Computed values

ZnSe (-2% biaxial strain parallel to (110)) was studied in TM, where its calculated band gap equals 1.56 eV. Experimentally, unstrained ZnSe (zincblende, F-43m) has a band gap of 2.7 eV (298 K).
Mn4Cr3Se8 [R-3m] was studied in r²SCAN, where its volume equals 21.2 Å³/atom.
Within r²SCAN, orthorhombic TlPbI3 [Cmcm, orthorhombic] is found to have a formation energy of -0.77 eV/atom.
tetragonal InO [I4/mmm, tetragonal] was studied in HSE06, where its calculated least direct gap equals 1.64 eV.
Within mBEEF, Ag4Si2TeSSe4 [Cm] (1 + 1 superlattice) (remark: doubtful: it includes the strain energy of another functional's geometry) is found to have a formation energy of -0.28 eV/atom.
Within r2SCAN+rVV10, monoclinic PS2 [C2, monoclinic] is found to have a vibrational free energy (50 K) of 48 meV/atom, a vibrational free energy (100 K) of 44 meV/atom, a vibrational free energy (200 K) of 29 meV/atom, a vibrational free energy (298 K) of 5 meV/atom, a vibrational free energy (600 K) of -108 meV/atom and a vibrational free energy (1000 K) of -316 meV/atom.
Within r²SCAN, the (221) surface of B2 MgAu [Pm-3m] is found to have a work function of 3.91 eV.
La2Ga4Al3 [Cmce] was studied in r²SCAN, where its colour CIELAB (L*) equals 85, its colour CIELAB (a*) equals -1, its colour CIELAB (b*) equals 1 and its colour CIELAB (C*) equals 2.
Within r²SCAN, a (011)-oriented orthorhombic YScO3 surface [Ibca, orthorhombic] (terminated by Y2Sc2O6 over O, from the bulk band edges) is found to have a surface electron affinity of 0.68 eV.
hexagonal Mg3Ir [P63/mmc, hexagonal] was studied in r²SCAN, where its bulk modulus equals 83 GPa.
Within GFN1-xTB (tight binding), trigonal Ge3Si2C [P3m1, trigonal] (+1% biaxial strain parallel to (10-10)) is found to have a volume of 20.0 Å³/atom.
Within r2SCAN+rVV10, orthorhombic MnSbSe2Br [Pnma, orthorhombic] (T/K = 300) is found to have a lattice thermal conductivity of 1.1 W/(m K), an isotopically pure lattice thermal conductivity of 1.1 W/(m K), a lattice thermal conductivity in 100 nm grains of 0.88 W/(m K), a lattice thermal diffusivity of 0.68 mm²/s, an isochoric heat capacity of 1.59 MJ/(m³ K) and a heat capacity weighted anharmonic linewidth percent of frequency of 4.6.